Calculations on Ag$_2$Co$_3$Cu$_3$ (P3m1) with PET-OMat-S (machine-learned potential) yield a volume of the unit cell (8 atoms) of 104.8 Å³.
Calculations on Ag$_3$Co$_2$Cu$_3$ (Amm2) with GGA-PBEsol yield a volume of the unit cell (16 atoms) of 210.8 Å³.
With PET-OMat-S (machine-learned potential), we obtain for La2ZnHg (Fm-3m) a volume of the unit cell (16 atoms) of 454.8 Å³.
Calculations on CaO$_9$Ti$_4$ (P4/m) with r²SCAN yield a volume of the unit cell (Z = 1) of 153.3 Å³.
Calculations on Ba$_2$P$_2$Zn (Ibam) with GGA-PBE yield a volume of the unit cell of 577.2 Å³ and a number of atoms in the cell of 20.
Calculations on Sb (Im-3m) with GGA-PBE yield a volume of the unit cell (2 atoms) of 54.25 Å³.
Calculations on AlAu$_2$ (C2/m) with HISS (remark: doubtful: it relaxed to a cell whose proportions differ from the given one's by over 8%) yield a volume of the unit cell (Z = 4) of 201.0 Å³.
Calculations on Mg$_4$Se$_5$Zn (R3m) with r²SCAN yield a volume of the unit cell (hexagonal axes) of 766.5 Å³ and a number of formula units Z of 3.
Calculations on B$_{13}$Hf$_2$Sc$_5$ (Pm) with r²SCAN yield a volume of the unit cell (Z = 1) of 211.2 Å³ and a volume per atom of 10.56 Å³.
Calculations on AgNbZn$_2$ (P4/mmm) with DFT-LDA yield a volume of the unit cell (4 atoms) of 59.61 Å³.
Calculations on MgSe$_3$Zn$_2$ (Imm2) with MACE-MPA-0 (machine-learned potential) yield a volume of the unit cell of 298.3 Å³ and a number of atoms in the cell of 12.
Calculations on ZrCo4Cu (F-43m) with r²SCAN (remark: doubtful) yield a volume of the unit cell of 305.6 Å³ and a number of formula units Z of 4.
With r²SCAN+D3(BJ), we obtain for HfS$_2$Se$_2$Ta (C2/m) a volume of the unit cell (Z = 2) of 267.3 Å³.
Calculations on C$_{11}$H$_{19}$NO (P2$_1$) with r²SCAN+rVV10 yield a volume of the unit cell of 487.7 Å³, a number of formula units Z of 2 and a volume per atom of 7.620 Å³.
Calculations on Ag3V2SbO6 (C2/m) with PBE+U yield a volume of the unit cell (24 atoms) of 356.4 Å³ and a volume per atom of 14.85 Å³.
Calculations on PdAl5 (I4/mcm) with SG4 yield a volume of the unit cell of 399.6 Å³ and a number of atoms in the cell of 24.
Calculations on Ba2Sr2Hg (I4/mmm) with r²SCAN yield a volume of the unit cell (Z = 2) of 501.3 Å³ and a volume per atom of 50.13 Å³.
Calculations on Ni$_5$Ta (Cmmm) with r²SCAN yield a volume of the unit cell (12 atoms) of 137.9 Å³.
Calculations on PtRhVZn (I$\bar{4}$m2) with HSE (remark: doubtful) yield a volume of the unit cell (8 atoms) of 111.4 Å³.
Calculations on BeCdSe$_2$ (Pna2$_1$) with HSE yield a volume of the unit cell of 354.8 Å³ and a number of formula units Z of 4.
With r²SCAN, we obtain for Ta$_5$W$_4$ (I4/mmm) a volume of the unit cell (Z = 2) of 304.7 Å³.
With PET-MAD-S 1.6 (machine-learned potential), we obtain for B3 magnesium sulfide a volume of the unit cell of 181.6 Å³ and a number of atoms in the cell of 8.
Calculations on Al$_2$Co$_3$Ge$_2$ (Immm) with GGA-PBEsol yield a volume of the unit cell of 177.0 Å³ and a number of formula units Z of 2.
Calculations on Ca2TiO3 (P63/mmc) with r²SCAN yield a volume of the unit cell of 144.4 Å³, a number of atoms in the cell of 12 and a volume per atom of 12.03 Å³.
Calculations on MgPt$_2$SnSr (I$\bar{4}$m2) with SCAN yield a volume of the unit cell (Z = 2) of 216.0 Å³.
Calculations on zinc blende strontium oxide (F$\bar{4}$3m) with PBE+D3 yield a volume of the unit cell of 175.2 Å³ and a number of formula units Z of 4.
Calculations on BiLi$_6$Sb (P4/mmm) with DFT-LDA yield a volume of the unit cell (8 atoms) of 135.9 Å³ and a volume per atom of 16.99 Å³.
With GGA-PBEsol, we obtain for Al$_6$As$_3$P$_2$Sb (P31m) a volume of the unit cell (12 atoms) of 275.5 Å³.
With DFT-LDA, we obtain for Pd (Fm-3m) a volume of the unit cell of 56.74 Å³ and a number of atoms in the cell of 4.
With PET-MAD-S 1.6 (machine-learned potential), we obtain for Ir$_4$Nb$_5$Rh (P4/mmm) a volume of the unit cell of 159.3 Å³ and a number of atoms in the cell of 10.
With r²SCAN+rVV10, we obtain for NiAs-type nickel(II) telluride a volume of the unit cell (Z = 2) of 72.04 Å³ and a volume per atom of 18.01 Å³.
With r²SCAN+rVV10, we obtain for BiLi$_5$S$_4$ (R$\bar{3}$m) a volume of the unit cell (hexagonal axes) of 1098 Å³ and a number of formula units Z of 6.